Calculated properties

Within r²SCAN, As2CsMnRh (I-4m2, No. 119) is found to have a conventional cell volume of 241.6 Å³ and a number of atoms in the cell of 10. Cl3CuV (R-3c, No. 167) was studied in r²SCAN+U, where its unit cell volume (hexagonal axes, 30 atoms) equals 603.0 Å³. F36KNa11Rh6 (P3, No. 143) was studied in r²SCANh, where its unit cell volume equals 701.5 Å³ and its number of formula units Z equals 1. Ge4Se3Te (R3m, No. 160) was studied in PET-OMAD-S (machine-learned potential), where its unit cell volume (hexagonal axes) equals 564.1 Å³, its number of formula units Z equals 3 and its volume per atom equals 23.51 Å³. SrSnNbN3 (P21/c) was studied in r²SCAN, where its conventional cell volume equals 393.1 Å³ and its number of atoms in the cell equals 24. Within HSE06, BaPbIrGe2 (I4mm) is found to have a unit cell volume (10 atoms) of 235.7 Å³. Ir2PY (I41/amd, No. 141) was studied in r²SCAN, where its conventional cell volume (32 atoms) equals 551.7 Å³. Al4GaP5 (I-4, No. 82) was studied in PET-OMAD-S+D3(BJ) (machine-learned potential), where its unit cell volume (20 atoms) equals 397.7 Å³. C2Co4CuFeSc2 (I4/mmm, No. 139) was studied in WC, where its unit-cell volume equals 219.7 Å³, its number of formula units Z equals 2 and its volume per atom equals 10.99 Å³. Within r²SCAN, Zr5CuIn3 (P-62m) is found to have a conventional cell volume (Z = 2) of 386.5 Å³. Ba2O6TiW (Fm-3m, No. 225) was studied in PET-OMat-S (machine-learned potential), where its volume of the unit cell (40 atoms) equals 549.2 Å³. CsFeO2 (P213, No. 198) was studied in r²SCAN+U, where its volume of the conventional unit cell equals 606.1 Å³, its number of atoms in the cell equals 32 and its volume per atom equals 18.94 Å³.